First-principles data

orthorhombic K2NaLiSSe (space group Pmm2, no. 25)
functional: vdW-DF-cx
ΔE_mix vs. P4mm K2Li2SSe and P4mm K2Na2SSe: 24.37 meV per atom